First-principles data

Within r²SCAN, LiPdH2 (space group R-3m) is found to have a conventional cell volume (hexagonal axes, Z = 3) of 101.2 Å³.
Within HSE06+D3, HfGeTe₃ (space group Pnma, no. 62) is found to have a unit cell volume of 593.2 Å³, a number of formula units Z of 4 and a volume per atom of 29.66 Å³.
TcTe₇S₄O₂₈ (space group P1, no. 1) was studied in r2SCAN+rVV10, where its unit cell volume (40 atoms) equals 568.8 Å³ and its volume per atom equals 14.22 Å³.
P₂SeS₂ (space group Cm, no. 8) was studied in PBE+D3(BJ), where its volume of the unit cell equals 388.1 Å³ and its number of formula units Z equals 4.
kesterite copper cadmium germanium selenide (space group I-4, no. 82) was studied in SOGGA, where its volume of the conventional unit cell equals 359.7 Å³, its number of atoms in the cell equals 16 and its volume per atom equals 22.48 Å³.
CdSiO3 (space group P21/c) was studied in r2SCAN+rVV10, where its unit cell volume (60 atoms) equals 754.8 Å³.
K5AuI3Br (space group Cm) was studied in r²SCAN, where its unit-cell volume (20 atoms) equals 827.8 Å³ and its volume per atom equals 41.39 Å³.
Ir₂MnSi (space group I4/mmm, no. 139) was studied in r²SCAN, where its unit cell volume (Z = 2) equals 107.0 Å³.
manganese distannide (MnSn₂) (space group I4/mcm, no. 140) was studied in r2SCAN+rVV10, where its unit cell volume (Z = 4) equals 247.7 Å³.
tungsten sulfoselenide (WSeS) (space group P-6m2, no. 187) was studied in vdW-DF3-opt2, where its unit cell volume (Z = 2) equals 114.7 Å³.
NaMg3(HAsO4)2(AsO4) (space group C2/c) was studied in r²SCAN, where its volume of the conventional unit cell equals 918.1 Å³, its number of atoms in the cell equals 84 and its volume per atom equals 10.93 Å³.
Within SevenNet-0 (machine-learned potential), Mo₇Co (space group R-3m, no. 166) (remark: not the ground state) is found to have a volume of the unit cell (hexagonal axes) of 369.4 Å³ and a number of formula units Z of 3.
B₂AsBi (space group P-4m2, no. 115) was studied in r²SCAN, where its unit cell volume (Z = 1) equals 67.60 Å³.
Within GGA-PBEsol, rock-salt vanadium carbide is found to have a unit cell volume (Z = 4) of 70.38 Å³.
Within BLYP, Hf₂BSe MAX phase is found to have a unit-cell volume (Z = 2) of 142.1 Å³.
Within PET-OMat-S (machine-learned potential), Mg₂Cd₂SeS₃ (space group Pmm2, no. 25) is found to have a volume of the conventional unit cell (8 atoms) of 161.4 Å³.
Within r2SCAN+U, BaZnCrF₇ (space group P2₁/c, no. 14) is found to have a volume of the conventional unit cell (40 atoms) of 522.0 Å³.
Cs₃ErF₆ (space group C2/m, no. 12) was studied in r2SCAN+rVV10, where its volume of the unit cell (Z = 2) equals 457.0 Å³.
Within optB88-vdW, RhPdCuAl (space group F-43m) is found to have a unit cell volume (16 atoms) of 219.7 Å³.
stannite Cu₂ZnSiTe₄ (space group I-42m, no. 121) was studied in optB88-vdW, where its volume of the unit cell equals 450.4 Å³ and its number of formula units Z equals 2.
Within r²SCAN, CaAl₂Si₂ (space group P-3m1, no. 164) is found to have a volume of the conventional unit cell (Z = 1) of 105.3 Å³.
Within r²SCAN, VCrRu (space group Amm2, no. 38) is found to have a cell volume V (Z = 4) of 158.3 Å³.
Within r²SCAN, silica (SiO₂) (space group P6₂22, no. 180) is found to have a unit cell volume (9 atoms) of 123.0 Å³.
ZnMnF5 (space group P-1) was studied in r²SCAN, where its volume of the unit cell equals 172.6 Å³ and its number of formula units Z equals 2.